Simulation summary

DFT-PBEsol gives ZrTaNiSi3 (Amm2, No. 38) an electronic DOS in a window of about ±0.2 eV centered on the Fermi energy of 0.518 states/eV per atom, a G_H of 74.71 GPa, a VRH Young's modulus of 193.1 GPa, a Voigt-Reuss-Hill Poisson ratio ν_VRH of 0.293, an isotropic aggregate V_P of 5.803 km/s and a transverse elastic wave velocity in the polycrystal of 3.142 km/s.
DFT (r2SCAN) predicts that Ba3Al10TiO20 (C2/m, No. 12) (evaluated at temperature T = 600 K) has a median free path of the heat carriers of 24 nm, a median group velocity of heat-carrying phonons of 3.0 km/s and a median phonon lifetime (heat-carrying modes) of 7.4 ps.
vdW-DF-cx gives HNiTe2 (Pmn21, No. 31) (remark: doubtful: it includes the strain energy of another functional's geometry) a formation energy from the elements of 0.1 eV per atom.
r2SCAN+rVV10 shifted to the HSE06 gap gives Rb3CeBi3S8 (R-3m, No. 166) an ordinary index n_o at 589 nm (E ⊥ c) of 2.79 and an index of refraction along c at a wavelength of 589 nm of 2.42.
DFT (r2SCAN) predicts that MnGe2 (C2/m, No. 12) has an atomic volume of 16 Å³ per atom.
DFT (r2SCAN) predicts that Ti3Pd4As4 (Pm, No. 6) has a G of 52.0 GPa, a Young's modulus E of 139 GPa, a Poisson's ratio σ of 0.33, a density of 7.86 g/cm3, an inverse volume compressibility of 135 GPa and a universal elastic anisotropy (A_U) of 0.30.
DFT (r2SCAN) gives the (010) surface plane of Ga2Si2O7 (P-1, No. 2) an E_vac − E_VBM of 8.6 eV.
DFT (r2SCAN) gives VWAs4 (Cm, No. 8) a formation energy from the elements of -0.3 eV per atom.
DFT (r2SCAN) gives La3Rh2Au2Ge4 (Immm, No. 71) a principal EFG component V_zz at the Rh site of -4.31 ×10²¹ V/m² and a η of the EFG at Rh of 0.08.
DFT (r2SCAN) gives Cr2NiPt5 (Pbam, No. 55) a Ni quadrupolar coupling magnitude of 10.9 MHz and a highest pure quadrupole resonance frequency of nickel of 5.46 MHz.
DFT (r2SCAN) gives the point defect Va_W^{0} in Na6WP4 (P63mc, No. 186) (tungsten-rich environment) (remark: ends as P on W's site beside a vacancy of P) a ΔM_tot of 0.0 μB.
hybrid DFT (HSE06) predicts that CoSiO4 (I-4, No. 82) has an atomic volume of 18 Å³ per atom.
r2SCAN+rVV10 gives C7H6ClFO3S (P21/c, No. 14) a Cl quadrupolar coupling magnitude of 72.0 MHz, a highest pure quadrupole resonance frequency of chlorine of 36.1 MHz, a principal EFG component V_zz at the F site of 27.5 ×10²¹ V/m² and a η of the EFG at F of 0.18.
DFT (r2SCAN) predicts that Sc4C2Sb (Cmcm, No. 63) has an electron population outside the atomic regions per formula unit of 0.06.
DFT (r2SCAN) predicts that LaMg2SnN (P4/mmm, No. 123) has a reflectance at 450 nm of 44 %, a reflectance at 550 nm of 46 %, a reflectance at 633 nm of 43 % and a reflectance at 650 nm of 43 %.
DFT (r2SCAN) predicts that Co7B3 (P63mc, No. 186) has a maximum ρλ over the transport axes of 21.7 ×10⁻¹⁶ Ω m² and a transport spin polarization P_t of 67 %.
r2SCAN+rVV10 predicts that Al2TeS2 (I41md) (at 600 K) has an ω at 50% κ_ph accumulation of 32 cm-1 and an ω at 90% κ_ph accumulation of 177 cm-1.
DFT (r2SCAN) predicts that the (100) surface plane of Sr8Ga7 (P213, No. 198) has a r2SCAN molecular adsorption energy of N2 of -1.38 eV.
DFT (r2SCAN) predicts that the point defect P_O (next to 2 Ti and 1 V) in WTi2VO8 (Cmmm, No. 65) (substituted fraction x = 1/16) (remark: not the ground state) has an electronic DOS in a window of about ±0.4 eV centered on the Fermi energy of 0.293 states/eV per atom, a spin polarization around the Fermi energy of 53.96 %, a net spin magnetization integrated over the cell of 5 μB and a maximum site-projected spin moment of 2.103 μB.
r2SCAN+SOC gives Ta3N (P-6m2, No. 187) a formation energy from the elements of -0.5 eV per atom.
PET-OMat-S (machine-learned potential) predicts that Sr2BiCl (R-3m, No. 166) has a G_H of 7.75 GPa, a VRH Young's modulus of 20.64 GPa, a C11 of 39.02 GPa, a C12 of 18.44 GPa, a C13 of 14.95 GPa and a C33 of 21.04 GPa.
DFT (r2SCAN) gives Ca3Mg4Rh4 (Immm, No. 71) an optical absorption per unit volume of a small spherical particle in water between 400 and 700 nm of 18 μm²/μm³ and an optical absorption per unit volume of a small spherical particle in water between 700 and 1350 nm of 5.5 μm²/μm³.
DFT (r2SCAN) gives YPd15Sb4 (P4/mmm, No. 123) an optical absorption per unit volume of a small spherical particle in water between 400 and 700 nm of 14 μm²/μm³ and an optical absorption per unit volume of a small spherical particle in water between 700 and 1350 nm of 4.2 μm²/μm³.
PBEsol+D3 gives Rb2CsKAg4Te4 (C2/m) an atomic volume of 33 Å³ per atom.